When RbAgCO3 (Ibca, no. 73) is calculated with DFT (r2SCAN), the nearest-neighbour bond length d(C–O) is 1.27 angstrom, the nearest-neighbour bond length d(Ag–O) is 2.09 angstrom and the nearest-neighbour bond length d(Rb–O) is 2.87 angstrom.
We ran DFT (r2SCAN) on LiSmCu2P2 (P-3m1, no. 164) and found that its nearest-neighbour bond length d(Cu–P) is 2.35 angstrom, its nearest-neighbour bond length d(Li–Cu) is 2.55 angstrom and its nearest-neighbour bond length d(Sm–P) is 2.92 angstrom.
We ran DFT (r2SCAN) on MgInCrS4 (Imma, no. 74) and found that its nearest-neighbour bond length d(Mg–S) is 2.43 angstrom, its nearest-neighbour bond length d(Cr–S) is 2.44 angstrom and its nearest-neighbour bond length d(In–S) is 2.59 angstrom.
We ran DFT (r2SCAN) on ZrIr2 (Fd-3m) and found that its smallest iridium–iridium separation d_min is 2.61 angstrom and its nearest-neighbour bond length d(Zr–Ir) is 3.06 angstrom.